Computed values

At the DFT-r2SCAN level, AuORb [I4/mmm] shows a mean phonon frequency (Rb) of 84 cm-1, a mean phonon frequency (Au) of 94 cm-1 and a mean phonon frequency (O) of 409 cm-1.

According to DFT-r2SCAN, AlNbO₄ [Pbcn] has a mean phonon frequency (Al) of 414 cm-1, a mean phonon frequency (Nb) of 243 cm-1 and a mean phonon frequency (O) of 480 cm-1.

At the DFT-r2SCAN level, In₂MnS₆Zr₂ [C2/m] shows a mean phonon frequency (Mn) of 119 cm-1, a mean phonon frequency (In) of 46 cm-1, a mean phonon frequency (Zr) of 148 cm-1 and a mean phonon frequency (S) of 219 cm-1.

According to DFT-r2SCAN, Ca3Rh2Ge3O12 [Ia-3d] has a mean phonon frequency (Ca) of 222 cm-1, a mean phonon frequency (Rh) of 251 cm-1, a mean phonon frequency (Ge) of 296 cm-1 and a mean phonon frequency (O) of 471 cm-1.

According to DFT-r2SCAN, Cr₄GaMnS₈ [F4̄3m] has a mean phonon frequency (Mn) of 178 cm-1, a mean phonon frequency (Ga) of 164 cm-1, a mean phonon frequency (Cr) of 225 cm-1 and a mean phonon frequency (S) of 262 cm-1.

At the DFT-r2SCAN level, Pr₂S₅Zr [Pnma] shows a mean phonon frequency (Pr) of 114 cm-1, a mean phonon frequency (Zr) of 165 cm-1 and a mean phonon frequency (S) of 238 cm-1.

At the r2SCAN+rVV10 level, BrIPb [Pnma] shows a mean phonon frequency (Pb) of 52 cm-1, a mean phonon frequency (I) of 71 cm-1 and a mean phonon frequency (Br) of 100 cm-1.

According to DFT-r2SCAN, AgCrSe₂ [R3m] has a mean phonon frequency (Ag) of 59 cm-1, a mean phonon frequency (Cr) of 219 cm-1 and a mean phonon frequency (Se) of 156 cm-1.

According to DFT-r2SCAN, AgCrTiS4 [I212121] has a mean phonon frequency of 216 cm-1, a Debye temperature of the mean phonon frequency of 415 K, a widest phonon gap of 12 cm-1, a zero point energy of 40.3 meV/atom and an isochoric specific heat at 298 K of 0.468 J/(g K).

According to DFT-r2SCAN, Cr₃GaMg₂S₈ [R3̄m] has a mean phonon frequency (Mg) of 266 cm-1, a mean phonon frequency (Ga) of 149 cm-1, a mean phonon frequency (Cr) of 235 cm-1 and a mean phonon frequency (S) of 263 cm-1.

According to r2SCAN+rVV10, Sr2Ca2As2O [I4/mmm] has a mean phonon frequency (Sr) of 108 cm-1, a mean phonon frequency (Ca) of 205 cm-1, a mean phonon frequency (As) of 130 cm-1 and a mean phonon frequency (O) of 343 cm-1.

According to r2SCAN+U, La2MgMnO6 [R-3] has a mean phonon frequency (La) of 128 cm-1, a mean phonon frequency (Mg) of 367 cm-1, a mean phonon frequency (Mn) of 357 cm-1 and a mean phonon frequency (O) of 408 cm-1.

According to DFT-r2SCAN, B₂S₄Sr [P2₁/c] has a mean phonon frequency (Sr) of 98 cm-1, a mean phonon frequency (B) of 599 cm-1 and a mean phonon frequency (S) of 284 cm-1.

At the DFT-r2SCAN level, DyO₂Rb [R3̄m] shows a mean phonon frequency (Rb) of 99 cm-1, a mean phonon frequency (Dy) of 139 cm-1 and a mean phonon frequency (O) of 357 cm-1.

At the r2SCAN+rVV10 level, Cl₅Cs₃Zn [I4/mcm] shows a mean phonon frequency (Cs) of 57 cm-1, a mean phonon frequency (Zn) of 158 cm-1 and a mean phonon frequency (Cl) of 138 cm-1.

At the DFT-r2SCAN level, As₂O₈Pd₃ [P1̄] shows a mean phonon frequency (Pd) of 190 cm-1, a mean phonon frequency (As) of 315 cm-1 and a mean phonon frequency (O) of 472 cm-1.